DFT results

Compound; Space group; Method; Remark; E_f [eV atom⁻¹]
C13H11Br2NO; P-1; r²SCAN+rVV10; -; -0.11
Cu2SnTaTe5; C2/c; r²SCAN+rVV10; -; -0.23
TiAl2Li2Si3O12; P1; r2SCAN; -; -3.04
Zn3PdRh2; P4/mmm; vdW-DF2; -; -0.40
Y2Lu3Mg; P4/mmm; SevenNet-l3i5 (machine-learned potential); -; 0.01
LuBrI2; P2_1/m; PBEsol; -; -1.66
Sb2S2Se; R-3m; RPA@r²SCAN; -; -0.25
Zr3PtPd2Al3; P-62m; LAK; doubtful: it includes the strain energy of another functional's geometry; -0.84